Simulation summary

- CaTlBr3 (space group P2_1/m, No. 11): r2SCAN+rVV10 unit-cell volume 335.3 Å³, number of atoms in the cell 10
- SrHOBr (space group P6_3mc, No. 186): LDA unit-cell volume 148.3 Å³, number of atoms in the cell 8
- Cs2Co2O5 (space group P-3c1, No. 165): r2SCAN unit cell volume (18 atoms) 424.8 Å³
- BeCuAgSnTe4 (space group I-4): optB86b-vdW cell volume 457.1 Å³, number of atoms in the cell 16
- Ba2FeRhO6 (space group R-3m, No. 166): r2SCAN+U unit-cell volume (hexagonal axes, 60 atoms) 812.4 Å³, volume per atom 13.54 Å³
- NbVPd10 (space group C2/m, No. 12): BEEF-vdW volume of the conventional unit cell 374.8 Å³, number of atoms in the cell 24, volume per atom 15.62 Å³
- Li6La3Bi3Te4O24 (space group I4132): r2SCAN conventional cell volume (160 atoms) 2034 Å³
- CoNiAg2 (space group P-6m2, No. 187): PBEsol cell volume V 109.6 Å³, number of formula units Z 2
- Sr2HfSnO6 (space group P4/m, No. 83): PBEsol volume of the unit cell (Z = 1) 134.3 Å³
- SnHg3S4 (space group P-43m, No. 215): HSE06 volume of the conventional unit cell (8 atoms) 222.5 Å³, volume per atom 27.81 Å³
- YZnPb (space group P63/mmc): PBEsol unit cell volume (Z = 4) 279.5 Å³
- Cu2Sn2PBi3 (space group C2, No. 5): PET-MAD-S 1.6 (machine-learned potential) unit cell volume 458.2 Å³, number of formula units Z 2